MS-B86bl gives intermetallic Mg$_3$Zn$_2$In (space group P4/mmm) (remark: doubtful: it includes the strain energy of another functional's geometry) an E$_{form}$ of -0.1 eV per atom. r²SCAN predicts that CeCuPb (space group P63/mmc) has a Ce 5d partial density of states at the Fermi level per eV per Ce atom of 0.18, a Ce 4f partial density of states at the Fermi level per eV per Ce atom of 0.082, a Cu 3d partial density of states at the Fermi level per eV per Cu atom of 0.029, a Pb 6s partial density of states at the Fermi level per eV per Pb atom of 0.002 and a Pb 6p partial density of states at the Fermi level per eV per Pb atom of 0.069. r²SCAN gives intermetallic Mg$_3$Ag$_2$Zn$_2$Ga$_4$ (space group P-3m1) a minimum zinc–gallium bond distance d$_{min}$ of 2.56 Å, a minimum silver–gallium bond distance d$_{min}$ of 2.63 Å, a minimum magnesium–silver bond distance d$_{min}$ of 2.76 Å and a minimum magnesium–zinc bond distance d$_{min}$ of 2.80 Å. Boltzmann equation in PET-MAD, on a structure that the potential relaxed and DFT didn't predicts that Mg2ScNbO6 (space group R3) (temperature: 300) has a wave-like tunneling fraction of κ$_L$ at room temperature from the Boltzmann transport equation with a machine learning potential of 5.00 %, a four-phonon scattering rate normalized to the total rate for heat-carrying phonons at room temperature (BTE with MLP force constants) of 3.0 %, a MFP below which phonons contribute 50% of κ$_{lat}$ at room temperature (ML potential, BTE) of 36.6 nm, a lattice contribution to the a-axis thermal conductivity at room temperature (MLFF + BTE) of 8.93 W/mK, a lattice thermal conductivity along the b axis at room temperature from the Boltzmann transport equation with a machine-learning potential of 8.93 W/mK and a lattice thermal conductivity along [001] at room temperature obtained by solving the BTE with MLIP force constants of 9.18 W/mK. r²SCAN gives La2PdZn7 (space group P-4m2) an imaginary part of the interband dielectric function at 0.5 eV of 101, an imaginary part of the interband dielectric function at 0.75 eV of 54, an imaginary part of the interband dielectric function at 1 eV of 39, an imaginary part of the interband dielectric function at 1.25 eV of 30, an imaginary part of the interband dielectric function at 1.5 eV of 21 and an imaginary part of the interband dielectric function at 2 eV of 14. r²SCAN gives the 193Ir Mössbauer spectrum of intermetallic LaIr (space group P6$_3$/mmc) an Ir isomer shift relative to Ir metal of 2.31 mm/s. r²SCAN+rVV10 gives tetragonal YSi$_2$(103)/monoclinic AlNbO$_4$(001) a closest atomic contact across the interface of 1.92 Å and a potential step due to the interface dipole of 0.65 eV. r²SCAN gives the (010) surface of Th2Cu2Tl (space group Cmmm) a surface formation energy of 1.1 J/m^2. r²SCAN gives intermetallic Zr$_8$Sn (space group I4/mmm) a density of states at the Fermi level with spin-orbit coupling of 1.00 per eV per atom. r²SCAN predicts that intermetallic SrInSn$_4$ (space group F-43m) has a Sr 4d partial density of states at the Fermi level per eV per Sr atom of 0.27, an In 5s partial density of states at the Fermi level per eV per In atom of 0.15, an In 5p partial density of states at the Fermi level per eV per In atom of 0.39, a Sn 5s partial density of states at the Fermi level per eV per Sn atom of 0.14 and a Sn 5p partial density of states at the Fermi level per eV per Sn atom of 0.36. r²SCAN predicts that intermetallic LaNiPdGa$_2$ (space group P4/nmm) has a La 5d partial density of states at the Fermi level per eV per La atom of 0.98, a La 4f partial density of states at the Fermi level per eV per La atom of 0.11, a Ni 3d partial density of states at the Fermi level per eV per Ni atom of 0.57, a Pd 4d partial density of states at the Fermi level per eV per Pd atom of 0.52, a Ga 4s partial density of states at the Fermi level per eV per Ga atom of 0.059 and a Ga 4p partial density of states at the Fermi level per eV per Ga atom of 0.77. r²SCAN predicts that calcium cobalt silver germanide (CaCoAgGe) (space group P4/nmm) has a second-order elastic constant C$_{11}$ of 118 GPa, a second-order elastic constant C$_{12}$ of 43.0 GPa, a second-order elastic constant C$_{13}$ of 40.2 GPa, a second-order elastic constant C$_{33}$ of 70.3 GPa, a second-order elastic constant C$_{44}$ of 7.2 GPa and a second-order elastic constant C$_{66}$ of 65.8 GPa.